Computed values

Task: estimate the r²SCAN+rVV10 result for R-3m PtCoO2(0001) on Fd-3m ZnGa2O4(111), fit 3.
Answer: shortest distance across 2.08 Å and interface dipole 2.94 eV

Task: estimate the r²SCAN result for La₂Ir₄AlSi₃ (space group P4̄m2, No. 115).
Answer: elastic constant (C11) 231 GPa, elastic constant (C12) 156 GPa, elastic constant (C13) 127 GPa, elastic constant (C33) 246 GPa, elastic constant (C44) 75.9 GPa and elastic constant (C66) 54.6 GPa

Task: estimate the r²SCAN result for Na₆H₅Cl (space group C2/m, No. 12).
Answer: theoretical band gap 4.67 eV

Task: estimate the r²SCAN result for AgPt(SO₄)₂ (space group C2/m, No. 12).
Answer: sizes of spin moments (with spin-orbit coupling, Pt) 0.53 μB

Q: What does HSE06 give for EuScZn₄ (space group Pmmm, No. 47)?
A: The lowest optical phonon at the zone centre (negative if imaginary) is 82.68 cm⁻¹.

Q: What does r²SCAN give for TaVB₄ (space group P6/mmm, No. 191)?
A: The plasma frequency is 5.37 eV, the rms Fermi velocity is 5.06 ×10⁵ m/s, the resistivity times mean free path is 9.55 ×10⁻¹⁶ Ω m², the lowest plasma frequency is 5.23 eV, the highest plasma frequency is 5.43 eV and the resistivity times mean free path along best axis is 9.34 ×10⁻¹⁶ Ω m².

Task: estimate the LDA result for the (11-20) surface of Zn2STe (space group R3m) (6.1 Å film).
Answer: surface ionization energy 5.74 eV

Task: estimate the r²SCAN with HSE06 band edges result for a missing O atom (VO) in calcium-ferrite-type CaCo₂O₄ (site 4c at 0.08 0.25 0.57, in the growth that favours it most).
Answer: formation energy with Fermi level in mid gap 2.27 eV